Calculated properties

[DD-r2SCANH] Sc4In3N7 (space group R3m), -4.5% uniaxial strain along [0001], other dimensions held: computed lowest direct band-gap energy E_dir = 2.690 eV
[r2SCAN and r2SCAN+rVV10] KPrTe4 (space group P4/nbm): ε_inf = 8.83, ionic dielectric constant = 2.91, refractive index (RI) = 2.97, linear birefringence = 1.113, reflectance R (hν < E_g) = 0.246, electronic polarisability = 36.2 Å³ per formula unit
[HSE06] Ba15CaHf4Ti12O48 (space group No. 160): computed E_gap = 4.30 eV
[r2SCAN+rVV10] TlHgNbBr6 (space group No. 163): principal EFG component V_zz at the Tl site = 5.93 ×10²¹ V/m², Tl quadrupolar asymmetry parameter η_Q = 0.00, principal EFG component V_zz at the Nb site = 1.56 ×10²¹ V/m², Nb quadrupolar asymmetry parameter η_Q = 0.00, magnitude of the Nb quadrupole coupling constant = 12.1 MHz, maximum niobium nuclear quadrupole resonance (NQR) frequency = 2.01 MHz